Crystal & Space group & Functional & Result \\
\hline
Ti8PdAg3 & P4/mmm, No. 123 & r²SCAN & cell volume V (Z = 1) 201.8 Å³; volume per atom 16.82 Å³ \\
CaCo2O4 & I41/a & r2SCAN+U & conventional cell volume 309.4 Å³; number of atoms in the cell 28; volume per atom 11.05 Å³ \\
SnTa3CGe3 & Cm & r²SCAN & unit cell volume 258.5 Å³; number of formula units Z 2 \\
KCOF3 & P2_1/c, No. 14 & r2SCAN+rVV10 & unit cell volume 316.6 Å³; number of atoms in the cell 24 \\
MgHg2Pb2S5 & Imm2, No. 44 & SCAN+rVV10 & unit cell volume (20 atoms) 561.9 Å³; volume per atom 28.10 Å³ \\
Cr12P7 & P-6, No. 174 & r²SCAN & unit cell volume (19 atoms) 243.0 Å³ \\
ordered Cd0.75Zn0.25O & C2/m, No. 12 & MACE-MPA-0 (machine-learned potential) & volume of the unit cell 203.2 Å³; number of atoms in the cell 16; volume per atom 12.70 Å³ \\
Ir & R-3m, No. 166 & LDA & conventional cell volume (hexagonal axes) 126.2 Å³; number of atoms in the cell 9; volume per atom 14.02 Å³ \\
BiSbSe3 & Pmn2_1, No. 31 & PET-OMat-S+D3(BJ) (machine-learned potential) & conventional cell volume (Z = 4) 537.8 Å³ \\
RuS2 & Pnnm, No. 58 & r²SCAN & unit cell volume (Z = 2) 92.28 Å³; volume per atom 15.38 Å³ \\
Cu2Al3 & P-3m1, No. 164 & PBE & volume of the conventional unit cell (Z = 1) 74.64 Å³; volume per atom 14.93 Å³ \\
LaY4N5 & R-3m, No. 166 & PET-OMAD-S (machine-learned potential) & conventional cell volume (hexagonal axes, Z = 3) 451.2 Å³; volume per atom 15.04 Å³ \\
ScZr3Ru4 & Im-3m, No. 229 & r²SCAN & unit-cell volume (Z = 2) 272.8 Å³; volume per atom 17.05 Å³ \\
orthorhombic Ti3Sn & - & OFR2 & conventional cell volume (Z = 4) 280.2 Å³ \\
LuZrW3C5 & Pmn2_1, No. 31 & r²SCAN & cell volume V 227.4 Å³; number of formula units Z 2 \\
Pt2NbAl & P6_3/mmc, No. 194 & r²SCAN & volume of the conventional unit cell (Z = 2) 130.2 Å³ \\
Mn3Rh & I4/mmm & r²SCAN & unit-cell volume 225.1 Å³; number of formula units Z 4; volume per atom 14.07 Å³ \\
K2TaTlPo4 & I-42m, No. 121 & r2SCAN+rVV10 & unit cell volume (Z = 2) 621.4 Å³; volume per atom 38.84 Å³ \\
Li4Sr2CaGe2N6 & Cm, No. 8 & r²SCAN & cell volume V 383.4 Å³; number of formula units Z 2 \\
L12 La3In & Pm-3m & r²SCAN & volume of the unit cell (4 atoms) 131.2 Å³ \\
CdRe2O8 & Pa-3, No. 205 & HSE06 & cell volume V (44 atoms) 830.7 Å³ \\
Sr2GaTaO6 & I4/m & r²SCAN & cell volume V 245.2 Å³; number of atoms in the cell 20 \\
Y3Ni4B4C3 & I4/mmm, No. 139 & r2SCAN+rVV10 & conventional cell volume 318.9 Å³; number of atoms in the cell 28 \\
rock-salt CdSe & - & PBEsol & unit cell volume 179.0 Å³; number of formula units Z 4; volume per atom 22.38 Å³ \\